r²SCAN run on Cm5PS4 (space group R-3m) finished: formation energy per atom including spin-orbit coupling = -2.048 eV per atom, total DOS at the Fermi energy calculated with SOC = 0.46 per eV per atom